First-principles data

## LuIrPtSi2 [P4/nmm], (103) surface
r2SCAN meta-GGA results
work function φ: 4.42 eV